Simulation summary

compound & symmetry & functional & result \\
\hline
Ta$_4$AlGe & I422 & PBEsol & conventional cell volume 199.2 Å³; number of formula units Z 2 \\
B-phase VO$_2$ & - & r2SCAN+U & unit cell volume (24 atoms) 273.1 Å³ \\
Cd$_4$Mn$_2$Se$_3$Te$_3$ & Pm & PET-OMat-S+D3(BJ) (machine-learned potential) & unit cell volume 361.2 Å³; number of formula units Z 1 \\
BeZn$_4$S$_4$Te & R3m & HSE06 & cell volume V (hexagonal axes) 614.8 Å³; number of atoms in the cell 30 \\
ordered CdS$_{0.5}$Te$_{0.5}$ & P3m1 & PET-OMat-S (machine-learned potential) & unit cell volume (4 atoms) 124.2 Å³; volume per atom 31.05 Å³ \\
CsHg(CO$_3$)F & P-6 & r2SCAN & unit cell volume (7 atoms) 120.3 Å³ \\
LiScTiO$_4$ & Cm & r2SCANh & unit cell volume (14 atoms) 150.9 Å³ \\
Pd$_5$Co$_2$Sn & I4/mmm & r2SCAN & cell volume V (16 atoms) 234.3 Å³ \\
YHfIr & Pnma & r2SCAN & volume of the unit cell 264.6 Å³; number of atoms in the cell 12; volume per atom 22.05 Å³ \\
GaAl$_4$BAs$_6$ & Cm & HSE06 & unit-cell volume (24 atoms) 510.3 Å³ \\
VPt & P21/m & HSE06 & unit cell volume 55.25 Å³; number of formula units Z 2 \\
OsIr$_7$ & Fm-3m & optB86b-vdW & unit cell volume (Z = 4) 459.1 Å³; volume per atom 14.35 Å³ \\
ordered PtTeSe$_{0.5}$S$_{0.5}$ & Pm & r2SCAN & unit cell volume (6 atoms) 137.1 Å³ \\
VSe$_2$ & R3m & rev-vdW-DF2 & conventional cell volume (hexagonal axes, 18 atoms) 353.0 Å³ \\
NaHSe & P4/nmm & rev-vdW-DF2 & cell volume 129.0 Å³; number of formula units Z 2 \\
La2RuIr3Si4 & P-4m2 & r2SCAN & unit cell volume (Z = 1) 176.1 Å³ \\
Pd$_2$Al & Pnma & vdW-DF2 & unit-cell volume (12 atoms) 193.1 Å³ \\
Ni & Im-3m & r2SCAN+rVV10 & unit-cell volume 20.99 Å³; number of atoms in the cell 2 \\
La$_3$(CN$_2$)$_4$Br & P2$_1$/m & r2SCAN+rVV10 & volume of the unit cell 493.1 Å³; number of formula units Z 2; volume per atom 15.41 Å³ \\
Ni3AuN & Pm-3m & SevenNet-0 (machine-learned potential) & conventional cell volume 55.99 Å³; number of formula units Z 1; volume per atom 11.20 Å³ \\
ordered InP$_{0.5}$As$_{0.5}$ & Pm & GFN1-xTB (tight binding) & conventional cell volume (12 atoms) 327.3 Å³; volume per atom 27.28 Å³ \\
MgSn$_2$As$_2$ & R-3m & r2SCAN+rVV10 & unit cell volume (hexagonal axes, 15 atoms) 355.8 Å³ \\
NaRhCl6 & R-3 & HSE06 & volume of the conventional unit cell (hexagonal axes, Z = 3) 573.3 Å³ \\
SrIn$_2$O$_4$ & Ama2 & r2SCAN & volume of the unit cell 490.7 Å³; number of formula units Z 4 \\